DFT results

a-ZrO2, La_Zr, mean over sites, Fermi level at the valence band's top, against double hcp La and ω-Zr / r2SCAN (remark: the same calculation in HSE06 failed its lab check; a learned potential made the glass) / formation energy for q = 0 3.17 eV / formation energy for q = -1 3.52 eV
Ti2S3 [C2/m] / r2SCAN / calculated Eg 0.00 eV
P2Pd4Sr [Cmmm] / r2SCAN / ε′(633 nm) -1.5 / imaginary part of the dielectric function at 633 nm 14
Ta8Ti [I4/mmm] / r2SCAN / calculated band gap including spin-orbit coupling 0.00 eV